formula & symmetry & theory & result \\
\hline
Hf4PdAg & P4/mmm & r²SCAN & conventional cell volume (Z = 1) 119.2 Å³ \\
CdZr(BO3)2 & R32 & r2SCAN+rVV10 & conventional cell volume (hexagonal axes) 330.0 Å³; number of atoms in the cell 30 \\